C6H5O2N [P-1, #2] was studied in r2SCAN+rVV10 (remark: without LO-TO splitting), where its maximum zone-center phonon frequency (no LO-TO splitting) equals 3225 cm⁻¹.
Within HSE06 hybrid DFT, Sr3CoRuO6 [C2/c, #15] is found to have a largest absolute integrated magnetization in any Co atomic sphere of 2.63 μ_B, a largest absolute integrated magnetization in any Ru atomic sphere of 1.15 μ_B and a largest absolute integrated magnetization in any O atomic sphere of 0.16 μ_B.
the amorphous Ca0.6Hf0.4O1.4/4H-SiC heterojunction was studied in r2SCAN meta-GGA (remark: a learned potential made the glass), where its dielectric film density equals 5.374 g/cm3 and its optical dielectric constant of the insulator equals 3.384.
LuTiGe [P4/nmm, #129] was studied in r2SCAN meta-GGA, where its ε′(633 nm) equals 11 and its imaginary part of the dielectric function at 633 nm equals 15.
the (1 0 0) TiNiCuIn surface [F-43m, #216] (terminated by half a layer of NiCu, with TiIn beneath) was studied in r2SCAN meta-GGA, where its work function equals 4.44 eV.
La2TaN3 [C2/c, #15] was studied in r2SCAN meta-GGA, where its La 5d projected DOS at the Fermi level (states/eV per La atom) equals 0.23, its La 4f projected DOS at the Fermi level (states/eV per La atom) equals 0.046, its Ta 5d projected DOS at the Fermi level (states/eV per Ta atom) equals 0.20 and its N 2p projected DOS at the Fermi level (states/eV per N atom) equals 0.041.
Within DFT (PBEsol), CdHg4SSe4 [I-4m2, #119] is found to have a wavenumber of the lowest-lying optical phonon at the Brillouin zone centre (negative if imaginary) of 19.55 cm⁻¹.
LiLaCe2N4 [Cmcm] was studied in r2SCAN meta-GGA, where its density of states effective mass for electrons equals 1.4 m₀, its CB effective density of states at room temperature equals 4.3e+19 per cm³, its energy separation to the next conduction band equals 0.07 eV, its valence-band hole effective mass equals 1.2 m₀, its density-of-states mass md* for holes equals 2.3 m₀ and its Nv at room temperature equals 8.5e+19 per cm³.
Within r2SCAN meta-GGA, La2Au17 [R-3m, #166] is found to have a DOS at the Fermi level (SOC included) of 0.41 per eV per atom.
Within DFT (PBEsol), Hf8NiPd [P4/mmm, #123] (uniaxial strain ε = +1% along [110]) is found to have a volume per atom of 19.5 Å3/atom.
Within r2SCAN meta-GGA, TiMnSb [Pnma, #62] is found to have a site-averaged Mn spin moment (incl. induced contributions) of 2.02 μ_B.
Within r2SCAN+rVV10, amorphous Si5NH4 (1.798 g/cm3) (remark: a learned potential made the glass; the alloy has partly unmixed) is found to have a Cahill minimum lattice thermal conductivity at room temperature of 0.99 W m-1 K-1, a high-temperature limit of the Cahill-Pohl minimum thermal conductivity of 1.1 W m-1 K-1, a longitudinal wave velocity of 5.55 km s⁻¹ and a vT of 3.27 km s⁻¹.
Within r2SCAN+rVV10, amorphous silicon strontium oxynitride (Sr/(Si+Sr) = 0.3, N/(N+O) = 0.18) (remark: a learned potential made the glass) is found to have a clamped-ion relative permittivity of 2.78 and an ε_static of 8.53.
Mg2ZnMnO4 [I-42m, #121] was studied in r2SCAN+U, where its mean atoms-in-molecules (AIM) basin volume for Mg equals 5.1 Å3, its mean atoms-in-molecules (AIM) basin volume for Zn equals 10.9 Å3, its mean atoms-in-molecules (AIM) basin volume for Mn equals 12.1 Å3 and its mean atoms-in-molecules (AIM) basin volume for O equals 16.1 Å3.
Ba3Tm2ReO9 [P-3m1, #164] was studied in r2SCAN meta-GGA, where its enthalpy of formation equals -3.14 eV atom⁻¹.
Within HSE06 hybrid DFT, a Li interstitial in α-BeO (remark: further charges may be stable) is found to have a zero-phonon line for hole capture in charge state 0 of 8.53 eV, an E_rel (h⁺ capture at q = 0) of 2.95 eV, an average phonon energy for hole capture in charge state 0 of 92 meV, a lower limit on the Huang–Rhys factor for hole capture by a center of charge 0 of 31.9, a classical energy barrier for hole capture by multiphonon emission at charge 0 of 2.64 eV and a PL peak position for radiative hole capture by the 0 charge state of 5.58 eV.
Within r2SCAN meta-GGA, La3AlGe [Fmmm, #69] is found to have an aluminum electric field gradient (Vzz) of -0.31 ×10²¹ V/m², a ηQ(Al) of 0.05, a magnitude of the Al quadrupole coupling constant of 1.09 MHz, a highest ν_NQR(Al) of 0.325 MHz, a germanium electric field gradient (Vzz) of 8.89 ×10²¹ V/m² and a ηQ(Ge) of 0.17.
Within DFT (PBEsol), TlIH6 [R-3m, #166] is found to have a volume per atom of 11.5 Å3/atom.
Within r2SCAN+rVV10 shifted to the HSE06 gap, BaCu2Te2 [Pnma, #62] is found to have a static index of refraction (electronic only) of 3.12, an ε∞ of 9.74, a n(589 nm) of 3.66, a long-wavelength birefringence of 0.206, an optical birefringence at 589 nm of 0.474 and a direct optical absorption onset E_onset at 1 μm⁻¹ of 1.57 eV.
CsK3Tl2Cl6 [C2/m, #12] was studied in r2SCAN+rVV10 shifted to the HSE06 gap, where its direct optical absorption onset E_onset at 1 μm⁻¹ equals 5.15 eV, its calculated optical absorption onset relative to Eg equals 0.08 eV, its direct optical absorption onset E_onset at 10 μm⁻¹ equals 5.35 eV, its coefficient of direct absorption for 589 nm light equals 0.00 per μm and its maximum theoretical PV efficiency for a 0.5-micrometer-thick absorber (direct absorption only) equals 0.0 %.
La on Ba's site in Ba2WO3F4 [Cc] (site 4a at 0 0.12 0) was studied in r2SCAN with HSE06 band edges (remark: further charges may be stable), where its ε(0/+) − Ev equals 4.28 eV and its Ec − ε(0/+) equals 1.02 eV.
NbMo3SSe7 [P3m1, #156] was studied in r2SCAN+rVV10, where its lattice parameter a equals 3.328 Å, its lattice parameter c equals 25.87 Å, its crystallographic density Dx equals 6.462 g/cm3, its average nearest-neighbour interatomic distance equals 2.526 Å, its smallest first-neighbour distance of niobium equals 2.571 Å and its d_max from Nb to its first coordination shell equals 2.573 Å.
the (1 1 1) Hf3V2Ga6 surface [Pmmn, #59] was studied in r2SCAN meta-GGA, where its specific surface energy equals 1.88 J m⁻².
NiRu2Ir3 [P21/m, #11] was studied in r2SCAN meta-GGA, where its plasma frequency equals 4.82 eV, its vF,rms equals 3.68 ×10⁵ m/s, its product of electrical resistivity ρ and carrier mean free path λ equals 8.53 ×10⁻¹⁶ Ω m², its smallest intraband plasma frequency equals 4.27 eV, its maximum plasma frequency equals 5.48 eV and its ρλ product along the best axis equals 7.04 ×10⁻¹⁶ Ω m².